First-principles data

| compound | space group | system | method | remark | result |
|---|---|---|---|---|---|
| BaMg3C4O12 | No. 155 | vacant barium site | r2SCAN with HSE06 band edges | further charges may be stable | PL FWHM (300 K, electron capture, initial charge -1) 0.89 eV |
| Pt4ZrHf2Sb4 | No. 121 | - | r2SCAN + SOC | The undoped crystal's own electrons and holes change the coefficient by 10 μV/K or more up to 10¹⁸ per cm³ at 900 K, and the second set's often at heavier doping and lower temperature too. Those values hang on the gap, and on giving electrons and holes the same relaxation time. HSE06 gives these bands a gap of 1.33 eV | intrinsic Seebeck coefficient at 600 K 81 μV/K; intrinsic Seebeck coefficient at 900 K 17 μV/K |
| Sr5GeAs2 | No. 33 | spin-restricted | r²SCAN | - | calculated E_gap 0.00 eV |
| Cs2TiSe3 | C2/m | - | r2SCAN+rVV10 shifted to the HSE06 gap | - | refractive index for 589 nm light polarised parallel to the b-axis 2.15; RI at 589 nm (vibration direction 8° from a) 2.35; refractive index at 589 nm approximately along c* 2.42 |
| LaMnCuC | P4/nmm | - | r²SCAN | - | Mn NQCC (absolute value) 32.6 MHz; highest ν_NQR(Mn) 9.78 MHz; Vzz at the Cu nucleus 7.62 ×10²¹ V/m²; electric field gradient asymmetry η at the copper nucleus 0.00; Cu NQCC (absolute value) 40.5 MHz; highest ν_NQR(Cu) 20.3 MHz |
| AcCe2Cs3Te6 | No. 12 | - | r2SCAN+rVV10 | - | DOS effective mass md* of the conduction band 24 m_0; effective density of states at the conduction band edge at room temperature 3e+21 cm⁻³; separation between the lowest conduction band and the next one of the same spin 0.00 eV; effective hole mass for density of states calculations 27 m_0; Nv at room temperature 3.6e+21 cm⁻³; separation of the two highest valence bands in the VBM spin channel 0.82 eV |
| PuCa2RbCl8 | No. 10 | - | r2SCAN+U | - | mean Rb Bader volume 26.8 Å3; mean Ca Bader volume 13.9 Å3; mean Pu Bader volume 20.8 Å3; mean Cl Bader volume 36.0 Å3 |
| NiCu2AgCl6 | No. 148 | - | r2SCAN+U | - | saturation magnetic polarisation Js 0.055 T; spin polarization at the Fermi level 100 % |
| Hf4PbC2Se | P-6m2 | - | HSE06 | - | cell volume per atom 16.9 Å3/atom |
| WMo2Se2S4 | P3m1 | - | r2SCAN+rVV10 | - | formation energy relative to the convex hull 41 meV/atom; cohesive energy 5.08 eV per atom; D_calc 6.27 g/cm³; formation energy per atom including spin-orbit coupling -0.837 eV per atom |
| Np2TlBr8 | No. 2 | - | r2SCAN+rVV10 | - | magnetic moment 0.64 μB per atom |
| NdRh3Si2 | Imma | (110) surface, ending in Si over Rh and, on the other side, ending in Rh over Nd | r²SCAN | - | average surface energy 2.07 J/m2; mean direction-averaged surface stress (tensile positive) 1.5 N/m |
| AuPd4Ti3 | No. 51 | - | r²SCAN | - | mean Ti Bader volume 10.6 Å3; mean Pd Bader volume 18.3 Å3; mean Au Bader volume 18.8 Å3 |
| Bi2ZrMg | No. 123 | - | r2SCAN+rVV10 | - | real part of the dielectric function at 633 nm 0.01; dielectric loss factor ε″ at 633 nm wavelength 18 |
| PdNiCo4Y6 | No. 139 | - | HSE06 | - | calculated E_gap 0.00 eV |
| ordered BiPTe2I1.5Br0.5 | No. 8 | - | r2SCAN+D3(BJ) | - | average nearest-neighbor distance around I (CN = 3) 3.219 Å; average nearest-neighbor distance around Br (CN = 3) 3.076 Å |
| Al-Si-Ca-O glass (cation ratio Al:Si:Ca = 40:40:20) | - | - | r2SCAN+rVV10 | a learned potential made the glass | material density 2.71 g/cm³ |
| Sr7CaTi8O24 | Pm-3m | - | r²SCAN | has imaginary modes; without LO-TO splitting | highest-frequency Γ mode without LO–TO splitting 849 1/cm |
| CuCdBe2AlTe5 | P1 | - | r2SCAN+rVV10 | - | magnetic moment 0.00 μB per atom |
| RuLiCl6 | No. 12 | - | HSE06 | - | calculated E_gap 1.55 eV |
| CuAuY2Si2 (11-20) surface | No. 187 | 4.2 Å thick layer | HSE06 | - | calculated smallest valence-to-conduction band gap at the same k-point 0.744 eV |
| V3Ta2Ge | No. 194 | - | r²SCAN | - | cell volume per atom 14.9 Å3/atom |
| WTaC2 | P-3m1 | on the lattice of TiTaC2 | LDA | - | calculated E_gap 0.00 eV |
| UBr4Cl | No. 2 | - | r2SCAN+rVV10 | - | cell volume per atom 33.7 Å3/atom |